| crystal | symmetry | functional | magnetic moment [μB/formula unit] |
|---|---|---|---|
| La3BeInS7 | P63 | DFT (r2SCAN) | 0.00 |